Computed values

formula & space group & theory & computed widest gap near the Fermi level [eV] & computed gap between filled and empty levels [eV] \\
\hline
Cs3GeF7 & P4/mbm & DFT-HSE06 & 6.875 & 6.875 \\